Mn₅W₂VB₂ [P4/mbm, #127]; DFT-r2SCAN; states at the Fermi level 0.48 per eV per atom
C2/m Nb6C5(11-1) on I4/mcm CoSn2(110); r2SCAN+rVV10; work of separation 2.71 J/m²; shortest distance across 1.85 Å; contact potential -0.84 eV